First-principles data

With r2SCAN+rVV10, we obtain for KBaNbS₄ (Pnma, orthorhombic) a hull distance of 0.0 meV atom⁻¹, a cohesive energy (E_coh) of 4.86 eV atom⁻¹ and a ρ of 3.30 g cm⁻³.

Calculations on 2H-MoS₂ with r2SCAN+rVV10 yield an rms vibrational amplitude of molybdenum along a single axis at T = 0 K of 0.031 Å and an rms vibrational amplitude of sulfur along a single axis at T = 0 K of 0.044 Å.

With HSE06, we obtain for the BaLaCuS₃ (100) surface (Pnma, orthorhombic) (S-terminated, with S (out of LaS), La (out of LaS) and Cu beneath, from the bulk band edges) a conduction band minimum below the vacuum level of 4.97 eV.

Calculations on CsAt (Pm-3m) with r2SCAN+D3(BJ)-ATM yield an orientationally averaged electronic relative permittivity ε_r,∞ of 3.455, a n_avg (long-wavelength limit, mean over directions) of 1.859 and a refractive index difference n_e − n_o of 0.000.

With r2SCAN, we obtain for the In_Ca defect in Ca₂Ti₃O₈ (C2/m, monoclinic) (1 in 8) a unit-cell parameter a of 11.06 Å, a unit-cell edge length b of 6.061 Å, a unit-cell parameter c of 5.050 Å, an average distance from the impurity site to the 6 nearest atoms of 2.229 Å and an atomic volume change ΔΩ/Ω_0 of -0.811 %.

Calculations on MgCdSe₂ (Cm, monoclinic) with HSE06 yield an electronic part of the relative permittivity (ε_el) of 5.00, a refractive index (RI) of 2.24, a Δn of 0.026, a normal-incidence reflectance below the band gap of 0.146 and an electronic part of the polarisability (α_el) of 14.9 Å³ per formula unit.

Calculations on NiMnS₄ (C2/m, monoclinic) (at 300 K) with r2SCAN+rVV10 yield a phonon frequency below which 50% of the heat is carried of 92 cm^-1 and a phonon frequency below which 90% of the heat is carried of 157 cm^-1.

Calculations on ZrTi2CuN (P4/mmm) with r2SCAN yield a net spin moment of 0.00 μ_B/atom.

Calculations on W₈Cr (I4/mmm, tetragonal) with r2SCAN yield an unscreened free-carrier plasma energy ħω_p of 6.60 eV, a lowest of the three principal unscreened plasma energies of 6.53 eV, a lowest plasmon excitation energy of 10.48 eV, a solar energy absorption of an opaque layer of 38 %, a daylight transmission at 10 nm thickness of 17 % and a bandwidth of hyperbolic dispersion of 0.00 eV.

With r2SCAN, we obtain for Mg₃BN₃ (P6₃/m, hexagonal) (at 600 K) a phonon frequency below which 50% of the heat is carried for a grain size of 100 nm of 146 cm^-1 and a phonon frequency below which 90% of the heat is carried for a grain size of 100 nm of 329 cm^-1.

With r2SCAN+rVV10, we obtain for RbPbScCl₆ (P-31c, trigonal) a volume of 32.0 Å^3/atom.

With PBEsol, we obtain for Fe₃PtNi₄ (Pmmm, orthorhombic) (-1% uniaxial strain along [100]) a volume of 11.4 Å^3/atom.

With r2SCAN+rVV10, we obtain for the TaIr₃(110)/B₆P(01-12) interface a minimum interfacial distance of 2.01 Å and an interfacial dipole of -0.06 eV.

With r2SCAN, we obtain for BaMg₂Pt₃ (P6/mmm, hexagonal) a Ba 5p orbital occupancy per atom of 6.0, a mean energy of the filled barium 5p states measured from the Fermi level of -13.57 eV, a Pt 5d orbital occupancy per atom of 9.4 and a mean energy of the filled platinum 5d states measured from the Fermi level of -3.07 eV.

With r2SCAN, we obtain for TiRhIr2 (P4/mmm) a calculated E_g (with SOC) of 0.00 eV.

With r2SCAN, we obtain for Dy₂OS₂ (Pnma, orthorhombic) (at 300 K) a 3rd-order/2nd-order force ratio in percent for thermal displacements with classical statistics of 16, a four-phonon percentage of the total scattering rate of heat-carrying phonons of 5 and a percentage contribution of tunneling to thermal conductivity of 3.

Calculations on CuAlTe₂ (I-42d, tetragonal) with HSEsol yield a calculated E_gap of 2.13 eV. In the lab, it shows a band gap of 2.06 eV (approximate).

With r2SCAN, we obtain for InV₆Se₈ (P-1, triclinic) an average Bader charge of In of 0.69 e, an average Bader charge of V of 1.30 e and an average Bader charge of Se of -1.06 e.

With r2SCAN+rVV10 shifted to the HSE06 gap, we obtain for C₃H₈N₁₀O₄ (P-1, triclinic) a photon energy at which the direct absorption coefficient reaches 1 μm⁻¹ of 3.10 eV, a calculated absorption onset energy minus bandgap of 0.05 eV, a photon energy at which the direct absorption coefficient reaches 10 μm⁻¹ of 4.09 eV, an α at 589 nm (direct transitions only) of 0.00 per μm and an ideal solar cell efficiency for a 0.5 μm thick absorber with direct absorption only of 3.2 %.

With r2SCAN+rVV10, we obtain for C7H7CoNO6 (C2/c) an rms vibrational amplitude of nitrogen along a single axis at T = 298 K of 0.117 Å, an rms vibrational amplitude of hydrogen along a single axis at T = 298 K of 0.181 Å, an rms vibrational amplitude of cobalt along a single axis at T = 298 K of 0.109 Å, an rms vibrational amplitude of carbon along a single axis at T = 298 K of 0.117 Å and an rms vibrational amplitude of oxygen along a single axis at T = 298 K of 0.144 Å.

Calculations on TiSnO4 (Cmmm) with r2SCAN yield an energy separation ΔE to the next valence band of 0.54 eV.

Calculations on Ga(NH3)F3 (Aem2) with r2SCAN+rVV10 yield a m_e* of 0.53 mₑ.

Calculations on electrons in Cs₂CdFe(CN)₆ (Fm-3m, cubic) with r2SCAN+SOC yield a S (300 K, doping 1e+18 cm⁻³) of -740 μV/K, a S (300 K, doping 1e+19 cm⁻³) of -541 μV/K, a S (300 K, doping 1e+20 cm⁻³) of -343 μV/K and a S (300 K, doping 1e+21 cm⁻³) of -146 μV/K.

Calculations on Ca₂IrGa (R3m, rhombohedral) with r2SCAN+rVV10 (remark: metallic, and in good metals electrons carry most of the heat) yield a Pugh ratio (K/G) of 3.15, a speed of longitudinal sound waves of 3.11 km/s, a transverse elastic wave velocity v_t of 1.47 km/s, an average speed of sound of 1.65 km/s, a Θ_D of 162 K and a κ_min of 0.36 W/mK.